Calculated properties

Task: estimate the r2SCAN+rVV10 with HSE06 band edges result for Cmcm InI(001) on F-43m GaAs(110).
Answer: valence offset (film less substrate) -0.482 eV and conduction offset (film less substrate) -0.371 eV

Q: What does r2SCAN+rVV10 with HSE06 band edges give for InP(110) (F-43m) with a RbI(110) (Fm-3m) overlayer?
A: The valence offset (film less substrate) is -1.97 eV and the conduction offset (film less substrate) is 1.25 eV.

Q: What does r2SCAN+rVV10 with HSE06 band edges give for NaScO2(10-14) (R-3m) with a ScN(100) (Fm-3m) overlayer?
A: The valence offset (film less substrate) is 2.79 eV and the conduction offset (film less substrate) is -2.07 eV.

Task: estimate the r2SCAN+rVV10 with HSE06 band edges result for ZnGa2S4(100) (I-4) with a CaZnF4(001) (I4_1/a) overlayer.
Answer: valence offset (film less substrate) -3.48 eV and conduction offset (film less substrate) 0.78 eV